First-principles data

| formula | space group | theory | result |
|---|---|---|---|
| monoclinic Ge1 Si5 Ta3 | C2 | GGA-PBEsol | volume of the unit cell (18 atoms) 261.8 Å³ |
| orthorhombic W2Mo intermetallic | Cmcm | EAM (force field) | volume of the unit cell (12 atoms) 190.7 Å³ |
| monoclinic cobalt tungsten nitride (Co3WN5) | Cm | r²SCAN | volume of the conventional unit cell (Z = 14) 1303 Å³ |
| HoIrSb | P-62m | r²SCAN | unit-cell volume (9 atoms) 187.4 Å³ |
| orthorhombic lead cadmium telluride (PbCd2Te3) | Imm2 | SCAN | volume of the conventional unit cell (Z = 2) 463.3 Å³ |
| Ta2NbGe2 | P4/mbm | PET-OMAD-S (machine-learned potential) | unit cell volume 162.9 Å³; number of atoms in the cell 10; volume per atom 16.29 Å³ |
| InAlP2 | I-42d | BLYP | unit-cell volume 390.5 Å³; number of formula units Z 4; volume per atom 24.41 Å³ |
| orthorhombic lead magnesium tin sulfide (Pb2MgSnS5) | Cmc21 | r²SCAN+rVV10 | volume of the unit cell 856.8 Å³; number of atoms in the cell 36; volume per atom 23.80 Å³ |
| Sc4PtAl | F-43m | r²SCAN | cell volume V 2046 Å³; number of atoms in the cell 96 |
| monoclinic lead tin selenide (Pb4SnSe5) | C2/m | r²SCAN | unit cell volume 580.9 Å³; number of atoms in the cell 20 |
| monoclinic Ba2Ag intermetallic | C2/m | r²SCAN | unit cell volume 555.7 Å³; number of formula units Z 4; volume per atom 46.31 Å³ |
| cubic thorium cadmium nitride (Th3CdN) | Pm-3m | r²SCAN | volume of the unit cell 125.4 Å³; number of atoms in the cell 5 |